Calculated properties

* TiCo2Ge (space group Fm-3m): SOGGA net magnetic moment 1.99 μB/formula unit
* Heusler Ni$_2$TiSn: vdW-DF-cx total magnetic moment per formula unit 0.00 μB
* monoclinic Tl$_5$AlO$_4$ (space group P2$_1$/c, monoclinic): r²SCAN net magnetic moment 0.00 μB/formula unit
* tetragonal LiBa$_4$CuO$_4$(CO$_3$)$_2$ (space group I$\bar{4}$2m, tetragonal): r²SCAN net moment 0.00 μB per formula unit
* hexagonal MnFe (space group P6mm, hexagonal): GGA-PBEsol (remark: doubtful) net moment 0.27 μB per formula unit
* Mn5Si3O12 (space group I41/a): r²SCAN+U (remark: the magnetic order is undecided) magnetic moment 23.0 μB/formula unit
* MgSnGe2Se4 (space group P-4m2): r²SCAN+rVV10 total magnetic moment 0.00 μB/formula unit
* orthorhombic Y$_3$Co$_6$Sn$_5$ (space group Immm, orthorhombic): GGA-PBE total spin moment 0.00 μB per formula unit
* α-manganese orthosilicate: r²SCAN+U total magnetic moment 0.00 μB per formula unit
* tetragonal Ti$_4$Rh$_3$ (space group I4/mmm, tetragonal): r²SCAN net magnetic moment 0.00 μB per formula unit
* rhombohedral ScMo(BO$_3$)$_2$ (space group R$\bar{3}$, rhombohedral): r²SCAN magnetic moment per formula unit 0.00 μB
* L10 iron palladium (space group P4/mmm, tetragonal): GGA-PBE net moment 3.3 μB per formula unit
* β-NiO(OH) (space group C2/m): r²SCAN+rVV10 total magnetic moment 0.00 μB per formula unit
* tetragonal lanthanum gallate (LaGaO$_3$) (space group I4/mcm, tetragonal): r²SCAN total spin moment 0.00 μB/formula unit
* monoclinic CoAgCu (space group C2/m, monoclinic): HSE (remark: doubtful: the cells may be in different spin or electronic states, so their differences needn't come from the stated change; another spin order may be lower) magnetic moment per formula unit 2.06 μB
* monoclinic In$_2$Ti$_2$O$_5$ (space group C2/m, monoclinic): HSE total magnetic moment 0.00 μB/formula unit